Simulation summary

We ran DFT-r2SCAN on Sr2AuGa4Al3 (P-4m2) and found that its unscreened plasma energy of free electrons is 4.73 eV, its least unscreened plasma energy over polarisations is 3.25 eV, its lowest plasmon is 12.97 eV, its sunlight absorbed by an opaque piece is 39 %, its daylight through a 10 nm film is 18 % and its width of hyperbolic range is 0.00 eV.
We ran DFT-r2SCAN on La6Rh2IrPt (R3) and found that its unscreened plasma energy of free electrons is 2.35 eV, its lowest plasmon is 10.62 eV, its sunlight absorbed by an opaque piece is 47 %, its daylight through a 10 nm film is 31 %, its width of hyperbolic range is 0.00 eV and its mean interband ε2 from 800 to 2500 nm is 33.
When SnPtNi4 (P6/mmm) is calculated with DFT-r2SCAN, the unscreened plasma energy of free electrons is 4.85 eV, the lowest plasmon is 14.26 eV, the plasmonic quality −ε1/ε2 at 633 nm is 0.33, the sunlight absorbed by an opaque piece is 35 %, the daylight through a 10 nm film is 24 % and the width of hyperbolic range is 0.00 eV.
We ran DFT-r2SCAN on Mo2Hf (Fd-3m) and found that its unscreened plasma energy of free electrons is 5.13 eV, its lowest plasmon is 10.33 eV, its sunlight absorbed by an opaque piece is 36 %, its daylight through a 10 nm film is 10 % and its mean interband ε2 from 800 to 2500 nm is 34.
When Ir4YGe6 (I-42m) is calculated with DFT-r2SCAN, the unscreened plasma energy of free electrons is 2.88 eV, the least unscreened plasma energy over polarisations is 0.88 eV, the lowest plasmon is 19.49 eV, the sunlight absorbed by an opaque piece is 56 %, the daylight through a 10 nm film is 27 % and the width of hyperbolic range is 0.32 eV.
When La2AsBr2 (P-3m1) is calculated with r2SCAN+rVV10, the unscreened plasma energy of free electrons is 2.84 eV, the least unscreened plasma energy over polarisations is 0.53 eV, the lowest plasmon is 1.33 eV, the interband onset is 1.52 eV, the width of clear window above plasmon is 0.19 eV and the sunlight absorbed by an opaque piece is 70 %.
When Sn4RhBa (Cmcm) is calculated with DFT-r2SCAN, the unscreened plasma energy of free electrons is 4.25 eV, the least unscreened plasma energy over polarisations is 3.84 eV, the lowest plasmon is 12.93 eV, the plasmonic quality −ε1/ε2 at 633 nm is 0.42, the sunlight absorbed by an opaque piece is 34 % and the daylight through a 10 nm film is 24 %.
We ran DFT-r2SCAN on AgPt3Ca2Si4 (P-4m2) and found that its unscreened plasma energy of free electrons is 4.86 eV, its least unscreened plasma energy over polarisations is 2.88 eV, its lowest plasmon is 16.58 eV, its plasmonic quality −ε1/ε2 at 633 nm is 0.87, its sunlight absorbed by an opaque piece is 34 % and its daylight through a 10 nm film is 40 %.
We ran DFT-r2SCAN on CuPd3Ba2 (R-3m) and found that its unscreened plasma energy of free electrons is 3.42 eV, its least unscreened plasma energy over polarisations is 3.27 eV, its lowest plasmon is 8.44 eV, its sunlight absorbed by an opaque piece is 51 %, its daylight through a 10 nm film is 28 % and its width of hyperbolic range is 0.00 eV.
We ran DFT-r2SCAN on Ca6ZnIn (I4/mmm) and found that its unscreened plasma energy of free electrons is 3.37 eV, its least unscreened plasma energy over polarisations is 2.89 eV, its lowest plasmon is 9.57 eV, its plasmonic quality −ε1/ε2 at 633 nm is 2.0, its sunlight absorbed by an opaque piece is 28 % and its daylight through a 10 nm film is 61 %.
We ran DFT-r2SCAN on Y4Ga12Sn (Im-3m) and found that its unscreened plasma energy of free electrons is 4.61 eV, its lowest plasmon is 13.98 eV, its plasmonic quality −ε1/ε2 at 633 nm is 0.53, its sunlight absorbed by an opaque piece is 28 %, its daylight through a 10 nm film is 14 % and its mean interband ε2 from 800 to 2500 nm is 62.
We ran DFT-r2SCAN on Th2SbN2 (I4/mmm) and found that its unscreened plasma energy of free electrons is 3.88 eV, its least unscreened plasma energy over polarisations is 0.37 eV, its lowest plasmon is 1.66 eV, its width of clear window above plasmon is 0.00 eV, its sunlight absorbed by an opaque piece is 60 % and its daylight through a 10 nm film is 79 %.
When MgRh3B (Pm-3m) is calculated with DFT-r2SCAN, the unscreened plasma energy of free electrons is 4.52 eV, the lowest plasmon is 12.13 eV, the sunlight absorbed by an opaque piece is 41 %, the daylight through a 10 nm film is 15 % and the mean interband ε2 from 800 to 2500 nm is 25.
When Al3FeSi2 (I4cm) is calculated with DFT-r2SCAN, the unscreened plasma energy of free electrons is 1.98 eV, the least unscreened plasma energy over polarisations is 1.53 eV, the lowest plasmon is 18.95 eV, the sunlight absorbed by an opaque piece is 47 %, the daylight through a 10 nm film is 16 % and the width of hyperbolic range is 0.00 eV.
When Zn6CuPt2 (C2/m) is calculated with DFT-r2SCAN, the unscreened plasma energy of free electrons is 6.48 eV, the least unscreened plasma energy over polarisations is 5.98 eV, the lowest plasmon is 14.92 eV, the plasmonic quality −ε1/ε2 at 633 nm is 0.59, the sunlight absorbed by an opaque piece is 30 % and the daylight through a 10 nm film is 25 %.
When GaRuTa6 (Pm-3) is calculated with DFT-r2SCAN, the unscreened plasma energy of free electrons is 4.00 eV, the lowest plasmon is 21.03 eV, the plasmonic quality −ε1/ε2 at 633 nm is 0.26, the sunlight absorbed by an opaque piece is 34 %, the daylight through a 10 nm film is 13 % and the mean interband ε2 from 800 to 2500 nm is 54.
We ran DFT-r2SCAN on AgCuPd4 (P4/mmm) and found that its unscreened plasma energy of free electrons is 5.81 eV, its least unscreened plasma energy over polarisations is 5.04 eV, its plasmonic quality −ε1/ε2 at 633 nm is 0.62, its sunlight absorbed by an opaque piece is 31 %, its daylight through a 10 nm film is 27 % and its width of hyperbolic range is 0.00 eV.
When AlIr2Sr2Si (P4mm) is calculated with DFT-r2SCAN, the unscreened plasma energy of free electrons is 3.27 eV, the least unscreened plasma energy over polarisations is 3.22 eV, the sunlight absorbed by an opaque piece is 50 %, the daylight through a 10 nm film is 38 % and the width of hyperbolic range is 0.00 eV.
We ran DFT-r2SCAN on Ti2Zr3Sc (P-62m) and found that its unscreened plasma energy of free electrons is 2.15 eV, its least unscreened plasma energy over polarisations is 1.87 eV, its lowest plasmon is 9.08 eV, its sunlight absorbed by an opaque piece is 39 %, its daylight through a 10 nm film is 17 % and its width of hyperbolic range is 0.00 eV.
When Al2Ca3Ge4 (C2/m) is calculated with DFT-r2SCAN, the unscreened plasma energy of free electrons is 3.20 eV, the least unscreened plasma energy over polarisations is 2.34 eV, the lowest plasmon is 13.93 eV, the sunlight absorbed by an opaque piece is 57 %, the daylight through a 10 nm film is 31 % and the width of hyperbolic range is 0.00 eV.
When SnNi2Mg (P63/mmc) is calculated with DFT-r2SCAN, the unscreened plasma energy of free electrons is 5.23 eV, the least unscreened plasma energy over polarisations is 5.11 eV, the lowest plasmon is 14.15 eV, the sunlight absorbed by an opaque piece is 48 %, the daylight through a 10 nm film is 43 % and the width of hyperbolic range is 0.00 eV.
We ran DFT-r2SCAN on Al4NiCa (Cmcm) and found that its unscreened plasma energy of free electrons is 5.24 eV, its least unscreened plasma energy over polarisations is 3.94 eV, its lowest plasmon is 14.86 eV, its plasmonic quality −ε1/ε2 at 633 nm is 0.24, its sunlight absorbed by an opaque piece is 35 % and its daylight through a 10 nm film is 21 %.
We ran r2SCAN+U+rVV10 on Cu2K3Br7 (I4/mmm) and found that its unscreened plasma energy of free electrons is 2.31 eV, its least unscreened plasma energy over polarisations is 0.37 eV, its lowest plasmon is 1.64 eV, its width of clear window above plasmon is 0.00 eV, its sunlight absorbed by an opaque piece is 69 % and its daylight through a 10 nm film is 89 %.
We ran DFT-r2SCAN on AlMoTi2 (P4/mmm) and found that its unscreened plasma energy of free electrons is 4.14 eV, its least unscreened plasma energy over polarisations is 3.47 eV, its lowest plasmon is 18.60 eV, its sunlight absorbed by an opaque piece is 43 %, its daylight through a 10 nm film is 16 % and its width of hyperbolic range is 0.00 eV.